Computed values

Crystal & Symmetry & Functional & Result \\
\hline
PbZrO$_3$ (lead zirconium oxide) & Pbam & DFT (r2SCAN) & elastic compliance S$_{11}$ at 0 K 6.90 1/TPa; elastic compliance S$_{22}$ at 0 K 5.07 1/TPa; elastic compliance S$_{33}$ at 0 K 5.35 1/TPa; elastic compliance S$_{12}$ at 0 K -1.64 1/TPa; elastic compliance S$_{13}$ at 0 K -1.21 1/TPa; elastic compliance S$_{23}$ at 0 K -1.64 1/TPa \\
Mn$_5$B$_3$ (manganese boride) & I4/mcm & DFT (r2SCAN) & elastic compliance sum S$_{11}$ + S$_{12}$ at 0 K 2.67 1/TPa; elastic compliance S$_{13}$ at 0 K -0.98 1/TPa; elastic compliance S$_{33}$ at 0 K 4.12 1/TPa \\